Calculated properties

formula	symmetry	method	remark	TO phonon at Γ [cm⁻¹]	observed
LaVO4	P21/c	BLYP	the highest polar mode's	834	-
cubic TlCl	Pm-3m	BLYP	negative for an imaginary frequency, so the structure is unstable in this method	-37.8	zone-centre TO phonon 63 cm⁻¹ (infrared reflectivity oscillator fit)
cubic SrTiO3	Pm-3m	optB86b-vdW	the highest polar mode's	531	-
zinc-blende InAs	F-43m	DFT (PBEsol)	-	209	zone-centre TO phonon 27 meV (zincblende)